At the at 0 K, r2SCAN+rVV10 level, Pb3TiO5 in P21 shows a maximum rij^S of 4.05 pm/V, a maximum n³r (clamped) of 49.0 pm/V and a clamped n³r/ε in the optimal direction (ε parallel to the applied field) of 2.20 pm/V.